Computed values

Au$_4$Ga (P2$_1$/m, no. 11) was studied in r2SCAN, where its unit cell volume (10 atoms) equals 173.7 Å³. SnGeSe$_3$ (P$\bar{3}$1m, no. 162) was studied in rev-vdW-DF2, where its unit cell volume equals 260.2 Å³ and its number of atoms in the cell equals 10. Within MS2, zircon-type ScPO$_4$ (I4$_1$/amd, no. 141) is found to have a unit cell volume (Z = 4) of 251.8 Å³ and a volume per atom of 10.49 Å³. Within PET-OMat-S (machine-learned potential), Y$_2$NiZnSi$_2$ (Pmm2, no. 25) is found to have a unit cell volume of 113.9 Å³ and a number of formula units Z of 1. Cs$_2$NaInP$_2$ (Ibam, no. 72) was studied in HSEsol, where its unit cell volume (Z = 4) equals 727.9 Å³. Within PET-OMat-S (machine-learned potential), YIn2AlN4 (C2/m) is found to have a unit cell volume (16 atoms) of 198.3 Å³. AlB3As4 (P-43m) was studied in MACE-MPA-0 (machine-learned potential), where its unit cell volume equals 127.8 Å³ and its number of atoms in the cell equals 8. Ga$_2$B$_2$N$_3$As (P3m1, no. 156) was studied in r²SCAN+rVV10, where its unit cell volume equals 101.4 Å³ and its number of atoms in the cell equals 8. Within PET-OMat-S (machine-learned potential), TaCu$_4$Al$_3$ (P4/mmm, no. 123) is found to have a unit cell volume (Z = 1) of 108.6 Å³ and a volume per atom of 13.57 Å³. LiNbRh$_2$ (Fm$\bar{3}$m, no. 225) was studied in PBE, where its unit cell volume equals 230.6 Å³ and its number of formula units Z equals 4. Within r2SCAN, rock-salt AgBr (Fm-3m) is found to have a unit cell volume (8 atoms) of 193.6 Å³ and a volume per atom of 24.20 Å³. Ti$_3$Ir$_2$PdGaAl$_2$ (Amm2, no. 38) was studied in GAM (remark: doubtful: it relaxed to a cell whose proportions differ from the given one's by over 8%), where its unit cell volume (18 atoms) equals 274.2 Å³. Within PET-MAD-S 1.6 (machine-learned potential), Ga$_2$Al$_4$N$_3$P$_3$ (Cm, no. 8) is found to have a unit cell volume (24 atoms) of 360.8 Å³. Within PBEsol, BaCaSn$_2$O$_6$ (P4/mmm, no. 123) is found to have a unit cell volume of 135.9 Å³ and a number of formula units Z of 1. Sr7YCu8O16 (I4/mmm) was studied in r²SCAN+U, where its unit cell volume equals 834.6 Å³ and its number of formula units Z equals 2. Zr$_3$SiO$_8$ (P2/m, no. 10) was studied in PBE, where its unit cell volume (12 atoms) equals 141.8 Å³.